Computed values

According to r2SCAN+U, SrNiRu2O8 [C2/m] has an electron effective mass mn* (density of states) of 3.9 m₀, a Nc at 300 K of 1.9e+20 per cm³, a separation between the lowest conduction band and the next one of the same spin of 0.05 eV, an effective mass of a hole (m*h) of 5.7 m₀, a valence band DOS mass of 5.6 m₀ and an effective density of states in the valence band at 300 K of 3.3e+20 per cm³.
According to r²SCAN, Li4Y3BiS8 [R-3m] has an electron effective mass mn* (density of states) of 1.0 m₀, a Nc at 300 K of 2.5e+19 per cm³, a ΔE to next CB of 0.00 eV, an effective mass of a hole (m*h) of 0.76 m₀, a valence band DOS mass of 2.3 m₀ and an effective density of states in the valence band at 300 K of 8.5e+19 per cm³.
According to r²SCAN, Ruddlesden–Popper Nd2Ti2O5S2 has an electron effective mass mn* (density of states) of 2.1 m₀, a Nc at 300 K of 7.4e+19 per cm³, a ΔE to next CB of 0.02 eV, an effective mass of a hole (m*h) of 0.70 m₀, a valence band DOS mass of 2.4 m₀ and an effective density of states in the valence band at 300 K of 9.4e+19 per cm³.
At the r2SCAN+rVV10 level, RbCd3Br7 [C2/m] shows an electron effective mass mn* (density of states) of 0.34 m₀, a Nc at 300 K of 4.9e+18 per cm³, a ΔE to next CB of 1.82 eV, an effective mass of a hole (m*h) of 1.3 m₀, a valence band DOS mass of 2.2 m₀ and an effective density of states in the valence band at 300 K of 8.1e+19 per cm³.
According to r2SCAN+rVV10, C8H13N2O5P [Pc] has an electron effective mass mn* (density of states) of 5.2 m₀, a Nc at 300 K of 3e+20 per cm³, a ΔE to next CB of 0.00 eV, an effective mass of a hole (m*h) of 6.1 m₀, a valence band DOS mass of 5.0 m₀ and an effective density of states in the valence band at 300 K of 2.8e+20 per cm³.
According to r²SCAN, BaZr(BO3)2 [R-3c] has an electron effective mass mn* (density of states) of 1.7 m₀, a Nc at 300 K of 5.5e+19 per cm³, a ΔE to next CB of 0.00 eV, an effective mass of a hole (m*h) of 3.2 m₀, a valence band DOS mass of 3.5 m₀ and an effective density of states in the valence band at 300 K of 1.6e+20 per cm³.
At the r²SCAN level, Sr2AgCuS2F2 [P-4m2] shows an electron effective mass mn* (density of states) of 0.39 m₀, a Nc at 300 K of 6e+18 per cm³, a ΔE to next CB of 1.65 eV, an effective mass of a hole (m*h) of 1.5 m₀, a valence band DOS mass of 4.6 m₀ and an effective density of states in the valence band at 300 K of 2.5e+20 per cm³.
At the r²SCAN level, NaDyP2S6 [P-1] shows an electron effective mass mn* (density of states) of 1.2 m₀, a Nc at 300 K of 3.4e+19 per cm³, a ΔE to next CB of 0.33 eV, an effective mass of a hole (m*h) of 2.1 m₀, a valence band DOS mass of 4.7 m₀ and an effective density of states in the valence band at 300 K of 2.5e+20 per cm³.